DFT results

PBEsol gives trigonal ordered Cd0.2Zn0.8Te [#156] (+2% biaxial strain in the (0001) plane) (remark: doubtful) a ⟨ε∞⟩ of 8.890 and a directionally averaged long-wavelength refractive index of 2.982.